First-principles data

We ran PET-OMat-S (machine-learned potential) on PtB in P6₃/mmc, No. 194 (remark: without LO-TO splitting) and found that its maximum zone-center phonon frequency (no LO-TO splitting) is 793 1/cm.
We ran DFT (r2SCAN) on Pt₄LaSr in F4̄3m, No. 216 and found that its absorption cross section per particle volume (C_abs/V) for a small sphere immersed in water, 400 to 700 nm is 16 μm²/μm³ and its absorption cross section per particle volume (C_abs/V) for a small sphere immersed in water, 700 to 1350 nm is 4.5 μm²/μm³.
We ran r2SCAN and r2SCAN+rVV10 on GaS in R3m, No. 160 and found that its highest polar longitudinal optical phonon frequency is 366 1/cm.
When ZnTe in P4₂/mnm, No. 136 is calculated with r2SCAN+rVV10, the 3d orbital population per Zn atom (occupied states) is 10, the centre of gravity of the occupied Zn 3d states with respect to the top of the valence band is -6.89 eV, the 5s orbital population per Te atom (occupied states) is 1.9, the centre of gravity of the occupied Te 5s states with respect to the top of the valence band is -11.12 eV, the 5p orbital population per Te atom (occupied states) is 5.1 and the centre of gravity of the occupied Te 5p states with respect to the top of the valence band is -2.37 eV.
We ran DFT (r2SCAN) on Ni₁₆Sc₆Ge₇ in Fm3̄m, No. 225 and found that its heat of formation is -0.60 eV per atom.
When Ti3VMoC5 in R3m is calculated with isotropic Eliashberg theory in r2SCAN, the superconducting transition temperature from isotropic Eliashberg theory is 6.3 K.
We ran MACE-MPA-0 (machine-learned potential) on NbBi₃O₇ in C222₁, No. 20 and found that its average volume per atom is 15.4 Å3/atom.
When Cr₄InSe₈ in F4̄3m, No. 216 is calculated with r2SCAN + spin-orbit coupling, the m_orb(Cr) for M ∥ a is -0.018 μB.
When the orthorhombic lanthanum indate (001)/cubic barium zirconate (110) interface is calculated with r2SCAN+rVV10 with HSE06 band edges, the VBO (LaInO₃ relative to BaZrO₃) is 0.476 eV and the CBO (LaInO₃ relative to BaZrO₃) is 0.146 eV.
We ran r2SCAN+U on CoSbAsO6 in P-31c and found that its main component Vzz of the EFG tensor at Co is 8.83 ×10²¹ V/m², its asymmetry parameter of the electric field gradient at Co is 0.00, its Co NQCC (absolute value) is 89.7 MHz, its highest pure quadrupole resonance frequency of cobalt is 19.2 MHz, its main component Vzz of the EFG tensor at Sb is 7.15 ×10²¹ V/m² and its asymmetry parameter of the electric field gradient at Sb is 0.00.
When PbAg₂SrCl₆ in R3̄, No. 148 is calculated with r2SCAN shifted to the HSE06 gap + spin-orbit coupling, the lowest photon energy with direct absorption coefficient α_dir ≥ 1 μm⁻¹ is 4.08 eV, the calculated onset–gap separation (E_onset − E_gap) is 0.11 eV, the lowest photon energy with direct absorption coefficient α_dir ≥ 10 μm⁻¹ is 4.11 eV, the α at 589 nm (direct transitions only) is 0.00 per μm and the maximum theoretical PV efficiency for a 0.5-micrometer-thick absorber (direct absorption only) is 0.0 %.
We ran GW (G₀W₀@r2SCAN) on BaZnCO₃F₂ in P6₃/m, No. 176 and found that its calculated minimum direct energy gap is 8.58 eV, its QP weight at the VBM is 0.80, its Z factor at the conduction band edge is 0.86, its calculated Eg^SOC is 8.47 eV and its calculated direct band gap with SOC is 8.58 eV.